Calculated properties

BaSr₂CaCu in P4/mmm | r²SCAN | unit cell volume 225.2 Å³ | number of formula units Z 1 | volume per atom 45.05 Å³
HgSnSeTe in P6₃mc | rev-vdW-DF2 | unit cell volume 269.8 Å³ | number of atoms in the cell 8 | volume per atom 33.72 Å³
AgInTe₂ in I4̄2d | PBE | unit cell volume (Z = 4) 560.6 Å³
PdCuSn in P4/nmm | PBEsol | unit cell volume (6 atoms) 98.51 Å³
CeNiMg₃Al in Cmcm | r²SCAN (remark: doubtful) | unit cell volume 505.5 Å³ | number of formula units Z 4 | volume per atom 21.06 Å³
KAlSe2 in I4/mcm | PBE | unit cell volume (Z = 4) 434.6 Å³ | volume per atom 27.16 Å³
Y₆InSi₂ in Immm | r²SCAN | unit cell volume (36 atoms) 959.4 Å³
MgS in F4̄3m | r²SCAN | unit cell volume (8 atoms) 182.0 Å³ | volume per atom 22.75 Å³
Mg₃TeO₆ in P2₁/c | r²SCAN | unit cell volume (Z = 2) 206.8 Å³ | volume per atom 10.34 Å³
HfRuI₆ in P3̄1m | r2SCAN+D3(BJ) | unit cell volume 289.2 Å³ | number of formula units Z 1
BaHfSbP in Cm | r²SCAN | unit cell volume (Z = 6) 680.9 Å³
Ta₂NbC₃ in P6̄2m | r²SCAN | unit cell volume 72.95 Å³ | number of atoms in the cell 6